Computed values

Al2 O8 P1 V1 in #82 by r2SCAN+U => energy of formation -2.85 eV/atom
Ag1 As1 Ba1 in #194 by PET-OMAD-S (machine-learned potential) => shear modulus (Hill average) 29.32 GPa, Young's modulus (Hill average) 73.29 GPa, elastic constant C11 108.4 GPa, elastic constant C12 35.61 GPa, elastic constant C13 28.66 GPa, elastic constant C33 58.59 GPa
SiSn in Imm2 by HSE => calculated smallest direct gap 0.452 eV
B2 Co1 W1 in #62 by r²SCAN => energy of formation -0.29 eV/atom
Cr1 Nd1 S3 in #62 by r2SCAN linear response, mean field => mean-field Néel temperature by linear response 230 K
ZrHfNb2N4 in P-6m2 by GGA-PBEsol => density 9.674 g/cm³, mean distance to the nearest neighbour 2.212 Å, lattice constant a 3.034 Å, lattice constant c 11.01 Å, mean distance from the Hf site to its 6 nearest neighbours 2.247 Å
Se5 V2 in #139 by PET-MAD-S 1.6 (machine-learned potential) => volume 34.0 Å³/atom
Ag2 Al1 Ga1 Te4 in #82 by GGA-PBEsol (remark: doubtful) => mean electronic relative permittivity 10.87, long-wavelength refractive index (mean over directions) 3.296
Ni2 Sn1 Zr6 in #71 by r²SCAN => calculated band gap 0.00 eV
Ge1 O4 Re1 in #109 by HSE => calculated least direct gap 1.63 eV
lead cyanamide in #62 by r²SCAN (remark: without LO-TO splitting) => top optical phonon 2013 cm-1
lead diselenide(301) in #140 by r2SCAN+rVV10 => surface energy 0.48 J/m2
hafnium titanate in #113 by LDA => calculated smallest direct gap 2.530 eV
Mo2 Ti1 in #164 by r²SCAN => spin polarisation of the current, negative for the minority spin 0.0 %, lowest plasma frequency of any direction 5.92 eV, highest plasma frequency of any direction 6.09 eV, mean product of resistivity and mean free path 6.9 10⁻¹⁶ Ω m², resistivity times mean free path, along the best axis 6.8 10⁻¹⁶ Ω m², resistivity times mean free path, along the worst axis 7.1 10⁻¹⁶ Ω m²
Ag2 Mn3 O8 in #160 by r2SCAN+U => density 5.40 g/cm³, energy above competing phases 82 meV/atom, states at Fermi level 0.04 per eV per atom
Al1 Cl4 Rb1 in #62 by r2SCAN+rVV10 => density 2.41 g/cm³, energy above competing phases -99 meV/atom, cohesive energy 3.74 eV/atom
B2 K2 O6 Te1 in #166 by r²SCAN => energy of formation -1.98 eV/atom
alpha-hafnium nitride bromide by r2SCAN+D4 => density 7.05 g/cm³, energy above competing phases 11 meV/atom
Fe1 Li1 Si2 in #63 by GGA-PBEsol => density of states within about 0.2 eV of the Fermi level 0.544 states/eV per atom
lithium hexafluorogermanate in #225 by HSE => electronic permittivity 1.90, lowest optical vibration at Γ -224 cm⁻¹, highest vibration at Γ, with the longitudinal shift 702 cm⁻¹
Ga1 Sb3 Zr5 in #193 by r²SCAN => energy given off on taking up F2 9.46 eV per molecule, mass that the first step takes up as F2 25.6 %
fcc platinum by MEAM (force field) => longitudinal speed of sound in a polycrystal 4.185 km/s, transverse speed of sound in a polycrystal 1.753 km/s, elastic Debye temperature 239.2 K; vs lab value: longitudinal speed of sound 4080 m/s (fcc, 293 K), transverse speed of sound 1.67 km/s (polycrystal, 293 K), Debye temperature 240 K (calorimetric, low-temperature limit)
Ir2 Ni2 W1 in #12 by r²SCAN => density 17.40 g/cm³, cohesive energy 6.44 eV/atom, states at Fermi level 1.09 per eV per atom
Ga3 In1 P4 in #115 by GGA-PBEsol (remark: without LO-TO splitting) => top optical phonon 368 cm-1